DFT results

We ran r2SCAN+rVV10 on a-Ge$_{21}$S$_{79}$ (remark: a learned potential made the glass) and found that its lattice vibrational entropy at room temperature is 3.74 k_B per atom and its zero-point energy is 43.5 meV/atom.
When amorphous Al73Hf27 oxynitride with 17% N is calculated with r2SCAN+rVV10 (remark: a learned potential made the glass), the lattice vibrational entropy at room temperature is 1.82 k_B per atom and the zero-point energy is 84.6 meV/atom.
When a-S$_{19}$Sb$_{39}$Se$_{28}$Te$_{14}$ is calculated with r2SCAN+rVV10 (remark: a learned potential made the glass), the lattice vibrational entropy at room temperature is 5.29 k_B per atom and the zero-point energy is 23.6 meV/atom.
We ran r2SCAN+rVV10 on a-Sn$_{0.46}$Ga$_{0.34}$In$_{0.2}$O$_{1.73}$ (remark: a learned potential made the glass) and found that its lattice vibrational entropy at room temperature is 2.39 k_B per atom and its zero-point energy is 68.2 meV/atom.
We ran r2SCAN+rVV10 on amorphous Ge13Se65Te22 (remark: a learned potential made the glass) and found that its lattice vibrational entropy at room temperature is 5.34 k_B per atom and its zero-point energy is 24.1 meV/atom.
We ran r2SCAN+rVV10 on a-Ti$_{0.62}$Nb$_{0.24}$La$_{0.14}$O$_{2.05}$ (remark: a learned potential made the glass) and found that its lattice vibrational entropy at room temperature is 2.24 k_B per atom and its zero-point energy is 71.7 meV/atom.
We ran r2SCAN+rVV10 on a-Te$_{0.6}$Sb$_{0.4}$ (remark: a learned potential made the glass) and found that its lattice vibrational entropy at room temperature is 6.12 k_B per atom and its zero-point energy is 16.6 meV/atom.
We ran r2SCAN+rVV10 on a-AlZrHfO$_{x}$N$_{y}$ (Al:Zr:Hf = 56:26:18, O:N = 50:50) (remark: a learned potential made the glass) and found that its lattice vibrational entropy at room temperature is 1.92 k_B per atom and its zero-point energy is 81.2 meV/atom.